DFT results

iridium germanide (Ir8Ge) in I4/mmm, No. 139 by PET-OMat-S (machine-learned potential) -> volume of the unit cell 263.2 Å³, number of formula units Z 2, volume per atom 14.62 Å³
Sr-Rh-Bi compound SrRh6Bi4 in P-6m2, No. 187 by r2SCAN meta-GGA -> unit cell volume (Z = 1) 219.7 Å³, volume per atom 19.97 Å³
Li3PSe4 in P-43m, No. 215 by HSE06 hybrid DFT -> unit-cell volume 248.9 Å³, number of atoms in the cell 8
SiC in P3m1 by HISS -> unit-cell volume 101.3 Å³, number of atoms in the cell 10
orthorhombic GeS by rev-vdW-DF2 -> volume of the conventional unit cell 167.0 Å³, number of formula units Z 4
barium bismuth hafnium oxide (BaBiHf7O16) in P1, No. 1 by r2SCAN meta-GGA -> unit-cell volume (25 atoms) 322.2 Å³
Nb-Cr compound Nb3Cr in P63/mmc, No. 194 by SevenNet-l3i5 (machine-learned potential) -> volume of the unit cell (Z = 6) 409.2 Å³, volume per atom 17.05 Å³
Pd-Pb compound Pd5Pb in R32, No. 155 by DFT (PBEsol) -> volume of the unit cell (hexagonal axes) 283.9 Å³, number of atoms in the cell 18
Hf-Co-Cu-Sn compound Hf2CoCuSn2 in I-42d, No. 122 by r2SCAN meta-GGA -> unit cell volume 456.0 Å³, number of atoms in the cell 24
RbBiSeTe in R3m by HSE06 hybrid DFT -> unit-cell volume (hexagonal axes) 425.5 Å³, number of atoms in the cell 12, volume per atom 35.45 Å³
barium calcium tin oxide (BaCaSn2O6) in Pmn21, No. 31 by r2SCAN meta-GGA -> volume of the unit cell 267.2 Å³, number of atoms in the cell 20
D022 TaAl3 by r2SCAN meta-GGA -> volume of the conventional unit cell (8 atoms) 125.1 Å³, volume per atom 15.64 Å³